Computed values

- ZrCuAuIn (space group F-43m): r²SCAN states at the Fermi level per eV per atom of its element (Zr 4d) 0.75, states at the Fermi level per eV per atom of its element (Cu 3d) 0.045, states at the Fermi level per eV per atom of its element (Au 5d) 0.10, states at the Fermi level per eV per atom of its element (In 5s) 0.015, states at the Fermi level per eV per atom of its element (In 5p) 0.21
- Pt2Ag13 (space group P-1): r²SCAN states at the Fermi level per eV per atom of its element (Pt 5d) 0.33, states at the Fermi level per eV per atom of its element (Ag 4d) 0.038